DFT results

| Compound | Space group | System | Theory | Remark | Result |
|---|---|---|---|---|---|
| KLi2CeI6 | R3 | - | r2SCAN+U | - | m(Ce) 1.03 μB |
| rhombohedral CdMg3SeTe3 | No. 160 | pressure: 2 GPa | PBEsol | doubtful | ε_∞ (isotropic average) 6.106; direction-averaged n(0) 2.471 |
| MgZr6Zn | P4/mmm | - | r2SCAN | - | 400–700 nm absorption cross section per volume of a sphere in water in the small-particle limit 15 μm²/μm³; 700–1350 nm absorption cross section per volume of a sphere in water in the small-particle limit 4.0 μm²/μm³ |
| Rb4Ac3PuO8 | R-3m | - | r2SCAN | - | formation energy relative to the convex hull 23 meV atom⁻¹; E_coh per atom 5.19 eV per atom; density 7.01 g cm⁻³; spin-orbit-corrected formation energy per atom -2.711 eV per atom |
| triclinic Cs4NNaPbS3 | No. 1 | - | HSE06 | - | calculated bandgap energy 1.40 eV |
| YO2 | P-1 | - | r2SCAN | - | electron effective mass m* 5.10 m₀ |
| K4In3GaP4 | Pm | - | r2SCAN | - | density 3.41 g cm⁻³; E_compound − E_competing phases 13 meV atom⁻¹; E_coh per atom 2.77 eV per atom |
| orthorhombic WNiB (tungsten nickel boride) | No. 63 | - | PBEsol | - | net magnetic moment μ 0.00 μB/atom |